Calculated properties

With MACE-MPA-0 (machine-learned potential), we obtain for Re4NbTa2 [C2/m] a volume of the unit cell (Z = 2) of 225.8 Å³.
With r²SCAN+rVV10, we obtain for RhCeSi2 [Cmcm] a unit-cell volume of 291.5 Å³ and a number of formula units Z of 4.
With DFT (r2SCAN), we obtain for Au5Rh3Ta4 [Cm] a cell volume of 394.4 Å³ and a number of atoms in the cell of 24.
Calculations on InAu5 [R32] with DFT (PBEsol) yield a unit cell volume (hexagonal axes) of 316.4 Å³, a number of formula units Z of 3 and a volume per atom of 17.58 Å³.
Calculations on RhZrMg [P4/nmm] with DFT (PBEsol) yield a cell volume V (Z = 2) of 107.2 Å³.
With DFT (PBEsol), we obtain for ZnPtO2 [R-3m] a unit cell volume (hexagonal axes, 12 atoms) of 135.4 Å³ and a volume per atom of 11.28 Å³.
Calculations on Au3GeBi [Imma] with DFT (r2SCAN) yield a cell volume V (Z = 4) of 436.6 Å³.
With MACE-MPA-0+D3(BJ) (machine-learned potential), we obtain for cubic InN a unit-cell volume (Z = 4) of 126.8 Å³.
With rVV10, we obtain for Pb3ZnO4 [Pmm2] a cell volume of 154.4 Å³ and a number of atoms in the cell of 8.
Calculations on RhCoCuS4 [P4122] with DFT (r2SCAN) yield a unit-cell volume (28 atoms) of 445.5 Å³ and a volume per atom of 15.91 Å³.
Calculations on SnIn2AgSr [I4mm] with DFT (r2SCAN) yield a unit cell volume (10 atoms) of 270.5 Å³.
With r²SCAN+U, we obtain for MoVFeO7 [R3] a unit cell volume (hexagonal axes, Z = 3) of 523.5 Å³ and a volume per atom of 17.45 Å³.